We ran HSE06+D3 on 15R-ZnS and found that its conventional cell volume (hexagonal axes, Z = 15) is 577.2 Å³.
When ordered Hg0.4Mg0.6Se (R3m) is calculated with SevenNet-0 (machine-learned potential), the conventional cell volume (hexagonal axes) is 854.5 Å³, the number of atoms in the cell is 30 and the volume per atom is 28.48 Å³.
When Li4Tb3SbS8 (R-3m) is calculated with r²SCAN, the unit-cell volume (hexagonal axes) is 987.8 Å³ and the number of atoms in the cell is 48.
When WSSe (R3m) is calculated with PBE+D3(BJ), the conventional cell volume (hexagonal axes) is 167.2 Å³ and the number of atoms in the cell is 9.
We ran r²SCAN on KCN (Pmmn) and found that its unit-cell volume (Z = 2) is 135.4 Å³ and its volume per atom is 22.57 Å³.
When La3CoSb (Pm-3m) is calculated with SCAN, the unit-cell volume (Z = 1) is 144.6 Å³.
When Mg11Mo12O48 (C2/m) is calculated with r2SCAN+U, the volume of the conventional unit cell (142 atoms) is 1904 Å³.
We ran r2SCAN+rVV10 on Hg2SO4 (C2) and found that its unit-cell volume is 240.2 Å³, its number of atoms in the cell is 14 and its volume per atom is 17.16 Å³.
We ran MACE-MPA-0 (machine-learned potential) on Al3AsP2 (Cc) and found that its volume of the conventional unit cell is 515.9 Å³ and its number of atoms in the cell is 24.
We ran r2SCAN+U on SrMo2O4 (I41/amd) and found that its unit cell volume is 404.9 Å³ and its number of atoms in the cell is 28.
When La2ZnPtO6 (C2/m) is calculated with r²SCAN, the cell volume (Z = 2) is 251.2 Å³.
When SrGeF6 (Fm-3m) is calculated with r²SCAN, the volume of the unit cell is 595.0 Å³ and the number of formula units Z is 4.
We ran SevenNet-l3i5 (machine-learned potential) on CoNi2TeO6 (R3) and found that its conventional cell volume (hexagonal axes, Z = 3) is 325.1 Å³.
When PbHgSeTe (P3m1) is calculated with BEEF-vdW, the conventional cell volume (12 atoms) is 481.4 Å³.
We ran PBE+D3 on CuAu-ordered Ga2SbAs (P-4m2) and found that its cell volume V is 107.3 Å³ and its number of formula units Z is 1.
We ran revPBE on ZrWC2 (P-6m2) and found that its unit cell volume is 47.66 Å³ and its number of formula units Z is 1.
We ran HSE on NbRuPd (P63/mmc) and found that its unit cell volume is 91.04 Å³ and its number of atoms in the cell is 6.
We ran RPBE on CeRh3 (Pm-3m) and found that its volume of the unit cell is 68.36 Å³ and its number of atoms in the cell is 4.
We ran r2SCAN+U on K3AgCu2F9 (P-1) and found that its unit-cell volume is 211.6 Å³ and its number of atoms in the cell is 15.
When Fe3AlH (Pm-3m) is calculated with MACE-MPA-0 (machine-learned potential), the conventional cell volume is 49.05 Å³ and the number of formula units Z is 1.
When AgCuBr2 (R3m) is calculated with GFN1-xTB (tight binding), the unit-cell volume (hexagonal axes, 12 atoms) is 332.6 Å³ and the volume per atom is 27.72 Å³.
When Sr(PF6)F (P-1) is calculated with r²SCAN, the volume of the conventional unit cell (18 atoms) is 234.7 Å³.
We ran r2SCAN+rVV10 on La4As3Se (I4/mmm) and found that its unit cell volume (16 atoms) is 464.8 Å³.
We ran r²SCAN on zinc-blende Sn0.5Ge0.5 and found that its volume of the conventional unit cell (8 atoms) is 230.3 Å³.
When Mg4RhAu6Ga6 (Im-3m) is calculated with GGA-PBEsol, the cell volume V (Z = 2) is 574.6 Å³.
We ran r2SCAN+rVV10 on KBiO2 (C2/c) and found that its unit cell volume is 294.7 Å³, its number of formula units Z is 4 and its volume per atom is 18.42 Å³.
When Na2AcYS4 (P2/m) is calculated with GGA-PBEsol, the cell volume V is 195.3 Å³ and the number of atoms in the cell is 8.
When SrAg2In (F-43m) is calculated with HSE, the unit cell volume (Z = 4) is 397.7 Å³.
We ran GGA-PBEsol on AlB2 (P6/mmm) and found that its volume of the conventional unit cell is 25.44 Å³ and its number of atoms in the cell is 3.
When TaNi5 (C2/m) is calculated with EAM (force field), the conventional cell volume (12 atoms) is 138.9 Å³.
When Sr2CuWO6 (I4/m) is calculated with CHGNet 0.3.0 (machine-learned potential), the cell volume V (Z = 2) is 260.4 Å³.
We ran r2SCAN-L on rock-salt ScSe (Fm-3m) and found that its conventional cell volume is 162.8 Å³, its number of atoms in the cell is 8 and its volume per atom is 20.35 Å³.